Simulation summary

B6CsO12Ta (R-3c, rhombohedral) | r²SCAN+rVV10 | density 4.06 g/cm³ | energy above competing phases 26 meV/atom | cohesive energy 6.76 eV/atom
PbTeO3 (lead(II) tellurite) (R3c, rhombohedral) | DFT-r2SCAN | density 7.09 g/cm³ | energy above competing phases 92 meV/atom | cohesive energy 3.85 eV/atom [measured: PbTeO3 (tetragonal): density = 7.531 g/cm³ (calculated from X-ray cell)]
Rh2ZrGa (I4/mmm) | DFT-PBE | density 9.62 g/cm³ | cohesive energy 5.94 eV/atom | states at Fermi level 0.28 per eV per atom
HgMg4S4Se2Zn (Cm, monoclinic) | DFT-r2SCAN | density 3.779 g/cm³ | mean distance to the nearest neighbour 2.450 Å | lattice constant a 21.25 Å | lattice constant b 4.066 Å | lattice constant c 6.604 Å | β of the conventional cell 90.11 °
F6LiScTl2 (P-3m1, trigonal) | DFT-r2SCAN | density 5.94 g/cm³ | energy above competing phases 61 meV/atom | cohesive energy 4.57 eV/atom
BaCuSe2 (P4/nmm, tetragonal) | DFT-r2SCAN | density 6.05 g/cm³ | cohesive energy 3.91 eV/atom | states at Fermi level 0.11 per eV per atom
Rb2Mn2Co2H13 (Imm2) | DFT-r2SCAN | density 3.92 g/cm³ | cohesive energy 2.58 eV/atom | states at Fermi level 0.10 per eV per atom
Ir3Ta (P6_3/mmc, hexagonal) | DFT-PBE | density 20.84 g/cm³ | cohesive energy 8.21 eV/atom | states at Fermi level 0.37 per eV per atom [measured: Ir3Ta (Pm-3m): density = 20.6 g/cm³ (approximate)]
Ba2Co2O5 (P4/mmm, tetragonal) | r²SCAN+U | density 6.21 g/cm³
Cs5MnO4 (P-1, triclinic) | DFT-r2SCAN | density 4.66 g/cm³ | energy above competing phases 43 meV/atom | cohesive energy 3.25 eV/atom
AgLiNa2Te2 (Pmc2_1, orthorhombic) | r²SCAN+rVV10 | density 4.79 g/cm³ | energy above competing phases 30 meV/atom | cohesive energy 2.88 eV/atom
Y2CoAl6 (Fm-3m) | DFT-PBE | density 4.03 g/cm³ | energy above competing phases 40 meV/atom | cohesive energy 4.27 eV/atom | states at Fermi level 0.30 per eV per atom